Calculated properties

When NbCoAuZn (P4mm, #99) is calculated with r²SCAN, the energy above hull is 38 meV/atom, the cohesive energy is 4.17 eV/atom, the states at Fermi level is 0.40 per eV per atom, the unenhanced Sommerfeld coefficient is 3.76 mJ/(mol K²), the density is 11.59 g/cm³ and the formation energy with spin-orbit coupling is -0.169 eV/atom.

When Sc2HfRh5B2 (P4/mbm, #127) is calculated with r²SCAN, the energy above hull is 16 meV/atom, the cohesive energy is 6.34 eV/atom, the states at Fermi level is 0.19 per eV per atom, the unenhanced Sommerfeld coefficient is 4.5 mJ/(mol K²), the density is 9.58 g/cm³ and the formation energy with spin-orbit coupling is -0.944 eV/atom.

When Mg3Ni2Rh (P-3m1, #164) is calculated with r²SCAN, the energy above hull is 48 meV/atom, the cohesive energy is 3.56 eV/atom, the states at Fermi level is 0.19 per eV per atom, the unenhanced Sommerfeld coefficient is 2.70 mJ/(mol K²) and the density is 5.80 g/cm³.

We ran r²SCAN on Co19Si8B4 (C2, #5) and found that its energy above hull is 0.0 meV/atom, its cohesive energy is 5.23 eV/atom, its states at Fermi level is 0.29 per eV per atom, its unenhanced Sommerfeld coefficient is 21.1 mJ/(mol K²) and its density is 7.51 g/cm³.

We ran r²SCAN on La3Ni8Zn (R3m, #160) and found that its energy above hull is 37 meV/atom, its cohesive energy is 4.47 eV/atom, its states at Fermi level is 0.52 per eV per atom, its unenhanced Sommerfeld coefficient is 14.8 mJ/(mol K²) and its density is 8.64 g/cm³.

We ran r²SCAN+rVV10 on Cs2CuBr3Cl (Immm, #71) and found that its energy above hull is 29 meV/atom, its cohesive energy is 3.08 eV/atom, its states at Fermi level is 0.14 per eV per atom, its unenhanced Sommerfeld coefficient is 2.31 mJ/(mol K²) and its density is 4.37 g/cm³.

We ran r²SCAN+rVV10 on La8Ge3PTe4 (R-3m) and found that its energy above hull is 0.0 meV/atom, its cohesive energy is 5.33 eV/atom, its states at Fermi level is 0.20 per eV per atom, its unenhanced Sommerfeld coefficient is 7.7 mJ/(mol K²), its density is 6.06 g/cm³ and its formation energy with spin-orbit coupling is -1.607 eV/atom.

When Nb6TeSe2 (C2/m, #12) is calculated with r²SCAN+rVV10, the energy above hull is 8 meV/atom, the cohesive energy is 5.93 eV/atom, the states at Fermi level is 0.66 per eV per atom, the unenhanced Sommerfeld coefficient is 14.04 mJ/(mol K²), the density is 7.72 g/cm³ and the formation energy with spin-orbit coupling is -0.532 eV/atom.

We ran r²SCAN on Ba3PdAu (Amm2, #38) and found that its energy above hull is 65 meV/atom, its cohesive energy is 3.25 eV/atom, its states at Fermi level is 0.72 per eV per atom, its unenhanced Sommerfeld coefficient is 8.50 mJ/(mol K²), its density is 5.96 g/cm³ and its formation energy with spin-orbit coupling is -0.514 eV/atom.

We ran r²SCAN on Mg2Pd8Sn (C2/m, #12) and found that its energy above hull is 21 meV/atom, its cohesive energy is 4.08 eV/atom, its states at Fermi level is 0.33 per eV per atom, its unenhanced Sommerfeld coefficient is 8.6 mJ/(mol K²), its density is 9.87 g/cm³ and its formation energy with spin-orbit coupling is -0.490 eV/atom.

We ran r²SCAN on BaAu3Sn (P4/nmm, #129) and found that its energy above hull is 13 meV/atom, its cohesive energy is 3.70 eV/atom, its states at Fermi level is 0.47 per eV per atom, its unenhanced Sommerfeld coefficient is 5.55 mJ/(mol K²), its density is 10.93 g/cm³ and its formation energy with spin-orbit coupling is -0.576 eV/atom.

We ran r²SCAN on TiPd3Zn (C2/c) and found that its energy above hull is 47 meV/atom, its cohesive energy is 4.28 eV/atom, its states at Fermi level is 0.45 per eV per atom, its unenhanced Sommerfeld coefficient is 5.35 mJ/(mol K²) and its density is 9.80 g/cm³.

We ran r²SCAN on TiCoNiCu (F-43m, #216) and found that its energy above hull is 83 meV/atom, its cohesive energy is 4.70 eV/atom, its states at Fermi level is 0.34 per eV per atom, its unenhanced Sommerfeld coefficient is 3.24 mJ/(mol K²) and its density is 7.97 g/cm³.

We ran r²SCAN on Hf2Ni3Cu2 (C2/m, #12) and found that its energy above hull is 77 meV/atom, its cohesive energy is 5.23 eV/atom, its states at Fermi level is 0.70 per eV per atom, its unenhanced Sommerfeld coefficient is 11.55 mJ/(mol K²), its density is 11.36 g/cm³ and its formation energy with spin-orbit coupling is -0.313 eV/atom.

We ran r²SCAN+rVV10 on Y2SnAs (R-3m) and found that its energy above hull is 92 meV/atom, its cohesive energy is 5.07 eV/atom, its states at Fermi level is 0.32 per eV per atom, its unenhanced Sommerfeld coefficient is 3.00 mJ/(mol K²), its density is 5.76 g/cm³ and its formation energy with spin-orbit coupling is -1.272 eV/atom.

When Li2Pt (P6/mmm, #191) is calculated with r²SCAN, the energy above hull is 0.0 meV/atom, the cohesive energy is 3.50 eV/atom, the states at Fermi level is 0.22 per eV per atom, the unenhanced Sommerfeld coefficient is 1.56 mJ/(mol K²), the density is 8.68 g/cm³ and the formation energy with spin-orbit coupling is -0.531 eV/atom.

We ran r²SCAN+rVV10 on BaCd2SbAs (P3m1, #156) and found that its energy above hull is 16 meV/atom, its cohesive energy is 2.87 eV/atom, its states at Fermi level is 0.004 per eV per atom, its unenhanced Sommerfeld coefficient is 0.05 mJ/(mol K²), its density is 6.26 g/cm³ and its formation energy with spin-orbit coupling is -0.727 eV/atom.

When Sr8PtBi5 (I-4, #82) is calculated with r²SCAN+rVV10, the energy above hull is 66 meV/atom, the cohesive energy is 3.49 eV/atom, the states at Fermi level is 0.59 per eV per atom, the unenhanced Sommerfeld coefficient is 19.5 mJ/(mol K²), the density is 6.49 g/cm³ and the formation energy with spin-orbit coupling is -1.022 eV/atom.

When TiW2Si6 (C222, #21) is calculated with r²SCAN, the energy above hull is 30 meV/atom, the cohesive energy is 5.76 eV/atom, the states at Fermi level is 0.32 per eV per atom, the unenhanced Sommerfeld coefficient is 6.84 mJ/(mol K²), the density is 7.98 g/cm³ and the formation energy with spin-orbit coupling is -0.345 eV/atom.

We ran r²SCAN on ZrPdAu2 (Pmmn, #59) and found that its energy above hull is 0.0 meV/atom, its cohesive energy is 4.82 eV/atom, its states at Fermi level is 0.43 per eV per atom, its unenhanced Sommerfeld coefficient is 4.08 mJ/(mol K²), its density is 14.04 g/cm³ and its formation energy with spin-orbit coupling is -0.686 eV/atom.

We ran r²SCAN on CoRh5Zn4 (P4/mmm, #123) and found that its energy above hull is 4 meV/atom, its cohesive energy is 4.13 eV/atom, its states at Fermi level is 0.47 per eV per atom, its unenhanced Sommerfeld coefficient is 11.1 mJ/(mol K²) and its density is 10.46 g/cm³.

When Zr2Mo4C3As3 (C2/c, #15) is calculated with r²SCAN, the energy above hull is 80 meV/atom, the cohesive energy is 5.94 eV/atom, the states at Fermi level is 0.44 per eV per atom, the unenhanced Sommerfeld coefficient is 12.4 mJ/(mol K²) and the density is 8.03 g/cm³.

We ran r²SCAN on Sr3Ni2Cu2P4 (P-3m1, #164) and found that its energy above hull is 59 meV/atom, its cohesive energy is 4.13 eV/atom, its states at Fermi level is 0.33 per eV per atom, its unenhanced Sommerfeld coefficient is 8.5 mJ/(mol K²) and its density is 4.97 g/cm³.

When VMnAs (Pnma, #62) is calculated with r²SCAN, the energy above hull is 66 meV/atom, the cohesive energy is 4.02 eV/atom, the states at Fermi level is 0.34 per eV per atom, the unenhanced Sommerfeld coefficient is 2.40 mJ/(mol K²) and the density is 6.83 g/cm³.

We ran r²SCAN on V3Al (P4/mmm, #123) and found that its energy above hull is 63 meV/atom, its cohesive energy is 4.62 eV/atom, its states at Fermi level is 0.41 per eV per atom, its unenhanced Sommerfeld coefficient is 3.84 mJ/(mol K²) and its density is 5.26 g/cm³.

We ran r²SCAN on Ba4HgIn (P4/mmm, #123) and found that its energy above hull is 13 meV/atom, its cohesive energy is 2.26 eV/atom, its states at Fermi level is 0.62 per eV per atom, its unenhanced Sommerfeld coefficient is 8.82 mJ/(mol K²), its density is 5.07 g/cm³ and its formation energy with spin-orbit coupling is -0.446 eV/atom.

When Zr6MnAl2 (P-62m, #189) is calculated with r²SCAN, the energy above hull is 60 meV/atom, the cohesive energy is 5.19 eV/atom, the states at Fermi level is 0.88 per eV per atom, the unenhanced Sommerfeld coefficient is 18.54 mJ/(mol K²) and the density is 5.85 g/cm³.

We ran r²SCAN on Y2ScIr2 (C2/m, #12) and found that its energy above hull is 57 meV/atom, its cohesive energy is 6.16 eV/atom, its states at Fermi level is 0.49 per eV per atom, its unenhanced Sommerfeld coefficient is 5.80 mJ/(mol K²), its density is 9.22 g/cm³ and its formation energy with spin-orbit coupling is -0.841 eV/atom.

We ran r²SCAN+rVV10 on CdPdBr5 (C2/c, #15) and found that its energy above hull is 47 meV/atom, its cohesive energy is 2.49 eV/atom, its states at Fermi level is 0.08 per eV per atom, its unenhanced Sommerfeld coefficient is 1.33 mJ/(mol K²) and its density is 5.27 g/cm³.

We ran r²SCAN on Y12Mn5C15 (P-62m, #189) and found that its energy above hull is 0.0 meV/atom, its cohesive energy is 6.06 eV/atom, its states at Fermi level is 0.32 per eV per atom, its unenhanced Sommerfeld coefficient is 24.3 mJ/(mol K²) and its density is 5.23 g/cm³.

We ran r²SCAN on PuPd5 (Cmmm, #65) and found that its energy above hull is 0.0 meV/atom, its cohesive energy is 4.48 eV/atom, its states at Fermi level is 0.63 per eV per atom, its unenhanced Sommerfeld coefficient is 8.88 mJ/(mol K²), its density is 12.92 g/cm³ and its formation energy with spin-orbit coupling is -0.548 eV/atom.

We ran r²SCAN on Au3Sb2 (P-3m1) and found that its energy above hull is 79 meV/atom, its cohesive energy is 3.03 eV/atom, its states at Fermi level is 0.47 per eV per atom, its unenhanced Sommerfeld coefficient is 5.60 mJ/(mol K²), its density is 12.19 g/cm³ and its formation energy with spin-orbit coupling is 0.052 eV/atom.